Calculated properties

We ran HSE12 on AgSnSiSe4 (C2) and found that its cell volume is 412.0 Å³, its number of atoms in the cell is 14 and its volume per atom is 29.43 Å³.